Crystal & Space group & Functional & Result \\
\hline
WRhAl & P3$_{1}$12, No. 151 & r2SCAN+D3(BJ)+SOC & cell volume V (9 atoms) 129.6 Å³ \\
Sc$_{3}$InN$_{4}$ & C2/m, No. 12 & DFT (PBEsol) & cell volume V 184.7 Å³; number of formula units Z 2 \\
LiAgBa$_{2}$Br$_{6}$ & P2$_{1}$/c, No. 14 & r2SCAN+rVV10 & cell volume V 591.2 Å³; number of formula units Z 2 \\
Nb$_{5}$Se$_{6}$S$_{4}$ & P-6m2, No. 187 & DFT (PBE) & cell volume V 352.2 Å³; number of formula units Z 1 \\
Al2PAs & R3m & r2SCAN meta-GGA & cell volume V (hexagonal axes, 12 atoms) 259.7 Å³ \\
CuCrTe2 & R-3m & r2SCAN meta-GGA & cell volume V (hexagonal axes, Z = 3) 330.2 Å³ \\
Y2Ta2O9 & C2/m & DFT (PBEsol) & cell volume V 355.7 Å³; number of atoms in the cell 26; volume per atom 13.68 Å³ \\
Ta$_{6}$CuSn & Pm-3, No. 200 & r2SCAN meta-GGA & cell volume V 140.9 Å³; number of formula units Z 1 \\
Ba$_{3}$La$_{2}$Sb$_{4}$ & P2$_{1}$/c, No. 14 & r2SCAN meta-GGA & cell volume V (36 atoms) 1380 Å³; volume per atom 38.33 Å³ \\
La$_{6}$PtIn$_{3}$ & Pnnm, No. 58 & r2SCAN meta-GGA & cell volume V 637.2 Å³; number of atoms in the cell 20; volume per atom 31.86 Å³ \\
PtPdSi & P-62m, No. 189 & DFT-LDA & cell volume V (Z = 3) 126.0 Å³; volume per atom 14.00 Å³ \\
Cs$_{2}$AlF$_{5}$ & P4/mmm, No. 123 & DFT (PBEsol) & cell volume V 163.2 Å³; number of formula units Z 1; volume per atom 20.40 Å³ \\
Cu$_{3}$TaS$_{4}$ & I-42m, No. 121 & PET-MAD-S 1.6 (machine-learned potential) & cell volume V 298.2 Å³; number of atoms in the cell 16 \\
PrRhAl & Pnma, No. 62 & r2SCAN meta-GGA & cell volume V 247.7 Å³; number of atoms in the cell 12 \\
Zr6RuIn2 & P-62m & SevenNet-l3i5 (machine-learned potential) & cell volume V 200.0 Å³; number of atoms in the cell 9 \\
KRuO3 & P4/mmm & r2SCAN-L & cell volume V (5 atoms) 58.98 Å³ \\
AcZr$_{5}$Ga$_{3}$ & P6/mmm, No. 191 & r2SCAN meta-GGA & cell volume V 401.2 Å³; number of formula units Z 2 \\
Ti2Ru4RhAl3 & P4mm & DFT (PBEsol) & cell volume V 136.4 Å³; number of atoms in the cell 10 \\
Ag$_{2}$CdGeSe$_{3}$Te & Cm, No. 8 & SOGGA & cell volume V 425.7 Å³; number of formula units Z 2 \\
Sc$_{5}$As$_{3}$Se$_{2}$ & P-3m1, No. 164 & r2SCAN meta-GGA & cell volume V (Z = 1) 206.3 Å³; volume per atom 20.63 Å³ \\
Ti6Zn2C & P4/mmm & optPBE-vdW & cell volume V 138.4 Å³; number of atoms in the cell 9 \\
Cs2BaF4 & I4/mmm & r2SCAN meta-GGA & cell volume V 379.9 Å³; number of formula units Z 2 \\
Ti$_{2}$NbAl$_{9}$ & Immm, No. 71 & r2SCAN meta-GGA & cell volume V (24 atoms) 376.6 Å³ \\
Sc$_{2}$NS & R-3m, No. 166 & DFT-LDA & cell volume V (hexagonal axes, 12 atoms) 162.1 Å³ \\
ferroelectric LiTaO$_{3}$ & - & PET-OMAD-S+D3(BJ) (machine-learned potential) & cell volume V (hexagonal axes) 307.1 Å³; number of atoms in the cell 30; volume per atom 10.24 Å³ \\
In$_{2}$SeS & P-3m1, No. 164 & SevenNet-0+D3(BJ) (machine-learned potential) & cell volume V 223.9 Å³; number of formula units Z 2 \\
Hf$_{2}$Zr$_{2}$NbN$_{5}$ & R3m, No. 160 & r2SCAN meta-GGA & cell volume V (hexagonal axes, 30 atoms) 348.2 Å³ \\
B2 CdO & - & r2SCAN meta-GGA & cell volume V (2 atoms) 24.38 Å³ \\
CoNiPt$_{2}$ & P-1, No. 2 & SevenNet-l3i5 (machine-learned potential) & cell volume V (Z = 2) 107.4 Å³; volume per atom 13.42 Å³ \\
Pb$_{3}$Cd$_{3}$S$_{2}$Se$_{4}$ & P4mm, No. 99 & DFT (PBE) & cell volume V 313.6 Å³; number of atoms in the cell 12 \\
BaMn$_{2}$N$_{2}$ & P2$_{1}$/m, No. 11 & r2SCAN meta-GGA & cell volume V 153.0 Å³; number of atoms in the cell 10; volume per atom 15.30 Å³ \\
MoMg$_{6}$ & Fm-3m, No. 225 & HSE06 hybrid DFT & cell volume V (28 atoms) 610.8 Å³ \\